DFT results

With r2SCAN, we obtain for Ti2InN (space group P63/mmc) a phonon energy at which the cumulative resistivity at 77 K reaches 50% of its total of 18 meV.
With r2SCAN, we obtain for Y3ZrRh4 (space group P4/mmm) a phonon energy at which the cumulative resistivity at 77 K reaches 50% of its total of 10 meV.